First-principles data

- VRuRhZn [F-43m]: r2SCAN shear modulus 109 GPa, Young's modulus 284 GPa, Poisson ratio 0.31, density 10 g/cm³, hydrostatic bulk modulus 244 GPa, universal anisotropy index 0.05
- Janus SnSSe [P3m1], +2% uniaxial strain along [11-20]: rev-vdW-DF2 energy relative to the unstrained cell 2.805 meV/atom, uniaxial stress, positive in tension 1.786 GPa
- Ta4Rh [I4/m]: r2SCAN (remark: metallic, and in good metals electrons carry most of the heat) bulk over shear modulus 3.02, longitudinal sound speed 4.48 km/s, transverse sound speed 2.15 km/s, mean sound speed 2.42 km/s, Debye temperature 279 K, minimum lattice thermal conductivity 0.74 W/(m K)
- POF [Pna21]: rVV10 lowest optical phonon at the zone centre (negative if imaginary) 30.16 cm⁻¹
- Sr3Ir7Ga2 [R-3m]: r2SCAN unscreened plasma energy of free electrons 2.26 eV, least unscreened plasma energy over polarisations 1.54 eV, lowest plasmon 13.02 eV, plasmonic quality −ε1/ε2 at 633 nm 0.58, sunlight absorbed by an opaque piece 35 %, daylight through a 10 nm film 20 %
- Er2NiAs2 [P63/mmc], electrons as charge carriers: HSE06 highest power factor over relaxation time (300 K) 3.6 ×10¹⁰ W/(m K² s), highest power factor over relaxation time (600 K) 9.9 ×10¹⁰ W/(m K² s), highest power factor over relaxation time (900 K) 16 ×10¹⁰ W/(m K² s)
- ScZrV2Sb2 [I4mm]: r2SCAN reflectance (450 nm) 44 %, reflectance (550 nm) 46 %, reflectance (633 nm) 50 %, reflectance (650 nm) 51 %
- InGaPAs [R3m]: PBEsol lowest optical phonon at the zone centre (negative if imaginary) 40.77 cm⁻¹
- KNdSiS4 [P21]: r2SCAN+rVV10 electron mass (along b) 0.80 m_e, electron mass (at 14° from a) 1.2 m_e, electron mass (at 14° from the normal to the ab plane) 4.1 m_e
- Sc2SiC [C2/c]: r2SCAN states at the Fermi level 0.11 per eV per atom
- Rb2PdP2 [Cmcm], (100) surface, 6.5 Å film: HSEsol calculated band gap 1.1 eV
- full-Heusler TiRu2Ge, [110], [001] shear strain component = +1.8%: PET-MAD-S 1.6 (machine-learned potential) lowest optical phonon at the zone centre (negative if imaginary) 188.8 cm⁻¹
- C1b MnAuSb, (110) surface plane, MnAuSb termination above MnAuSb: r2SCAN surface energy 0.7 J/m2
- double perovskite LiSm2IrO6: r2SCAN (remark: without LO-TO splitting) top optical phonon 687 cm-1
- Zn2Sn2SbAs3 [C2]: r2SCAN with spin–orbit coupling (remark: The undoped crystal's own electrons and holes change the coefficient by 10 μV/K or more up to 10¹⁸ per cm³ at 300 K, up to 10¹⁹ at 600 K and up to 10¹⁹ at 900 K, and the second set's often at heavier doping and lower temperature too. Those values, of which some even have their sign reversed, hang on the gap, and on giving electrons and holes the same relaxation time. r2SCAN usually makes a gap too narrow. HSE06 gives these bands a gap of 0.46 eV) undoped Seebeck coefficient with scattering by density of states (300 K) -147 μV/K, undoped Seebeck coefficient with scattering by density of states (600 K) -73 μV/K, undoped Seebeck coefficient with scattering by density of states (900 K) -54 μV/K
- C9H7NS [P212121]: r2SCAN+rVV10 energy of formation 0.0 eV/atom
- amorphous NbO (atomic ratio Nb:O = 28.6:71.4), Ni_i center, site average: HSE06 (remark: this method failed its lab check; a learned potential made the glass; the carrier often lies away from the defect) transition level above valence band (+1/0) 4.06 eV, transition level below conduction band (+1/0) 0.25 eV
- LaPtGa2Al [Imm2], (100) surface plane, 17.0-Å-thick slab: PBEsol work function 4.1 eV
- Ca3TeS2 [Immm]: r2SCAN with spin–orbit coupling valence spin splitting 0.00 meV, valence spin splitting coefficient α 0.00 eV Å, conduction spin splitting 0.00 meV, conduction spin splitting coefficient α 0.00 eV Å
- 10H-zinc sulphide, (10-10) surface plane, Zn3S3 termination above Zn4S4: r2SCAN outer atoms move out from slab middle (S) 0.21 Å
- WSeS on Mo0.75W0.25S2: r2SCAN+rVV10 binding energy 17.70 meV/Å², spacing 3.412 Å, interface dipole -0.021 eV
- Sr2Pd4CuAs3 [P-4m2]: r2SCAN permittivity at 633 nm (ε1) -1.8, permittivity at 633 nm (ε2) 13
- LaTeF [P63/mmc]: r2SCAN field gradient Vzz (F) -5.57 ×10²¹ V/m², field gradient's asymmetry (F) 0.00
- Sr2Cu2O5 [Pbam], electrons as charge carriers: HSE06 with spin–orbit coupling Seebeck coefficient at 600 K (doping 1e+18 per cm³) -203 μV/K, Seebeck coefficient at 600 K (doping 1e+19 per cm³) -285 μV/K, Seebeck coefficient at 600 K (doping 1e+20 per cm³) -183 μV/K, Seebeck coefficient at 600 K (doping 1e+21 per cm³) -66 μV/K